Computed values

FeCrO4F in C2/c by r²SCAN => mean-field critical temperature 367 K, paramagnetic Curie–Weiss temperature -380 K, bandwidth of spin-wave excitations 42 meV, largest spin-wave velocity 23 km s⁻¹
C14H12ClNO2S in P-1 by r²SCAN+rVV10 => average C Bader charge 0.15 e, average H Bader charge 0.16 e, average O Bader charge -1.24 e, average N Bader charge -1.35 e, average S Bader charge 0.07 e, average Cl Bader charge -0.28 e
Ca2P2S6 in P2_1/c, no. 14, calcium-site vacancy (V_Ca) by r²SCAN with HSE06 band edges (remark: further charges may be stable) => transition level ε(0/2-) measured from the VBM 0.77 eV, transition level ε(0/2-) measured down from the CBM 3.45 eV
BaMg5As4 in P-3m1, no. 164, arsenic self-interstitial (As_i) by HSE06 => transition level ε(+/-) measured from the VBM 0.72 eV, transition level ε(+/-) measured down from the CBM 0.67 eV